Simulation summary

According to an optimally tuned hybrid (PBE-based), MgHgS2 (P-4m2) has a tuned share of exact exchange at short range of 28.8 % and a spread of the Wannier function that it's tuned on of 3.68 Å². At the an optimally tuned hybrid (PBE-based) level, chalcopyrite CuAlSe2 (I-42d) shows a tuned share of exact exchange at short range of 27.4 % and a spread of the Wannier function that it's tuned on of 3.53 Å². At the an optimally tuned hybrid (PBE-based) level, Cs4Re6S13 (#15) shows a tuned share of exact exchange at short range of 21.9 % and a spread of the Wannier function that it's tuned on of 2.75 Å². According to an optimally tuned hybrid (PBE-based), In3AsSe3 (Cm) has a tuned share of exact exchange at short range of 33.5 % and a spread of the Wannier function that it's tuned on of 2.21 Å². At the an optimally tuned hybrid (PBE-based) level, TiSnGe2Se6 (#146) shows a tuned share of exact exchange at short range of 23.0 % and a spread of the Wannier function that it's tuned on of 4.31 Å². According to an optimally tuned hybrid (PBE-based), Bi2ClF5 (#71) has a tuned share of exact exchange at short range of 38.6 % and a spread of the Wannier function that it's tuned on of 1.36 Å². At the an optimally tuned hybrid (PBE-based) level, Zn3In2Se6 (#146) shows a tuned share of exact exchange at short range of 36.6 % and a spread of the Wannier function that it's tuned on of 2.70 Å².